According to rev-vdW-DF2, As2BaH8 in C2/m has a unit cell volume (22 atoms) of 339.8 Å³ and a volume per atom of 15.44 Å³.

At the DFT (PBEsol) level, U4Co3PtSn2 in Amm2 shows a unit cell volume (20 atoms) of 367.7 Å³ and a volume per atom of 18.38 Å³.

At the DFT (r2SCAN) level, Co15Ni3Pb in P-3 shows a unit cell volume of 460.2 Å³ and a number of atoms in the cell of 38.

At the MACE-MPA-0 (machine-learned potential) level, Cu2GaO4Sc in P-3m1 shows a unit cell volume of 99.35 Å³ and a number of formula units Z of 1.

At the DFT (PBEsol) level, Bi2GeS4 in I-4m2 shows a unit cell volume (14 atoms) of 334.9 Å³.

At the DFT (r2SCAN) level, Ac2HfS5 in Pnma shows a unit cell volume (Z = 4) of 752.3 Å³.

According to DFT (PBEsol), GeLiLuPd in F-43m has a unit cell volume of 257.9 Å³ and a number of atoms in the cell of 16.

According to PET-MAD-S 1.6 (machine-learned potential), PtTa7 in I4/mmm has a unit cell volume (Z = 2) of 280.8 Å³.

According to DFT (r2SCAN), Cs2NiCl5 in P4/mmm has a unit cell volume (Z = 1) of 260.2 Å³.

At the r2SCAN+rVV10 level, CsLaSSe in R3m shows a unit cell volume (hexagonal axes, 12 atoms) of 407.6 Å³.

At the DFT (r2SCAN) level, As2BGa2Sb in Imm2 shows a unit cell volume of 253.3 Å³, a number of formula units Z of 2 and a volume per atom of 21.10 Å³.

At the r2SCAN+rVV10 level, Tl4SnS3 in I4/mcm shows a unit cell volume of 824.6 Å³, a number of formula units Z of 4 and a volume per atom of 25.77 Å³.